Compound; Symmetry; Case; Theory; Remark; Result; measured
KNaTiO3; C2/c; at 300 K; r²SCAN; -; "lattice thermal conductivity (k_L) 4.1 W/(m K); isotopically pure κ_ph 4.1 W/(m K); κ_lat (grain size 100 nm) 3.4 W/(m K); thermal diffusivity α (lattice only) 1.7 mm²/s; heat capacity at constant volume (C_v) 2.33 MJ/(m³ K); heat-capacity-weighted anharmonic phonon linewidth as a percentage of frequency 3.1"; -
C22H24N4O4Zn; P-1; -; r²SCAN+rVV10; -; "elastic constant C24 -3.0 GPa; elastic constant C25 1.1 GPa; elastic constant C26 1.7 GPa; elastic constant C34 -2.2 GPa; elastic constant C35 -9.8 GPa; elastic constant C36 -1.1 GPa"; -
Pb₃TiO₅; P2₁; conduction-band electrons; HSE06 with spin–orbit coupling; -; "thermoelectric power (TEP) at 900 K with doping of 1e+18 per cubic centimetre -722 μV K⁻¹; thermoelectric power (TEP) at 900 K with doping of 1e+19 per cubic centimetre -524 μV K⁻¹; thermoelectric power (TEP) at 900 K with doping of 1e+20 per cubic centimetre -326 μV K⁻¹; thermoelectric power (TEP) at 900 K with doping of 1e+21 per cubic centimetre -131 μV K⁻¹"; -
C15 LaPt₂(110); -; outermost layer a half layer of Pt, subsurface LaPt; r²SCAN; -; average surface stress (f_xx + f_yy)/2 (positive in tension) 0.9 N/m; -
4H-SiC; P6₃mc; P63mc starting geometry (form 2); r²SCAN; -; E_f -0.36 eV per atom; formation enthalpy = -66.6 kJ/mol (4H)
Au₃In₂Ga; C2/c; -; r²SCAN; -; "Au-5d N(E_F) per eV per Au atom 0.088; In-5s N(E_F) per eV per In atom 0.18; In-5p N(E_F) per eV per In atom 0.36; Ga-4s N(E_F) per eV per Ga atom 0.12; Ga-4p N(E_F) per eV per Ga atom 0.51"; -
HfNbSi₂C₄; P3m1; under biaxial strain of -0.75% in the (0001) plane; MACE-MPA-0 (machine-learned potential); -; softest optical mode frequency at q = 0 (negative if unstable) 39.56 cm-1; -
Y3Au2; Cmmm; -; LDA (VWN); -; average DOS within approximately ±0.2 eV of the Fermi level 1.119 states/eV per atom; -
GePS; Pnna; temp. 300 K; r²SCAN+rVV10; -; "median v_g (heat carriers, highest-κ direction) 2.5 km/s; median heat-carrier lifetime in the most thermally conductive direction 23 ps"; -
V₃Si/Si (110) Schottky contact, with C segregated at the interface; -; -; r²SCAN; -; interface energy per unit area 0.78 J/m2; -
Ca2BrClF2; P4mm; at 300 K; r²SCAN+rVV10; -; "frequency at 50% cumulative lattice thermal conductivity 75 cm-1; frequency at 90% cumulative lattice thermal conductivity 246 cm-1"; -
CuPt₃O₈; R3̄m; -; r²SCAN+rVV10; -; "elastic constant C11 320 GPa; elastic constant C12 105 GPa; elastic constant C13 34.0 GPa; elastic constant C33 57.8 GPa; elastic constant C44 15.5 GPa; elastic constant C14 4.2 GPa"; -
WCr₃Ni₁₂; P4/mmm; -; r²SCAN; -; "closest Cr–Ni contact distance 2.47 angstrom; smallest nickel–nickel separation d_min 2.49 angstrom; closest W–Ni contact distance 2.51 angstrom"; -
Sc₂B₃C; Imm2; -; PET-OMAD-S (machine-learned potential); -; E_f -0.83 eV per atom; -
hexagonal La₂O₃; P3̄m1; N_O–V_La; PBE0; "the host may rearrange around N_O(+3); N_O(+3) may not be converged; the host may rearrange around v_La(-1)"; binding energy (N_O³⁺ + V_La⁻ ⇌ (N_O–V_La)²⁺, isolated defects minus complex) 4.60 eV; -
ordered SrIn₂.₅Al₁.₅; P4̄m2; -; r²SCAN; -; "optical dielectric constant (real part, 633 nm) -2.1; imaginary permittivity ε″ at 633 nm 28"; -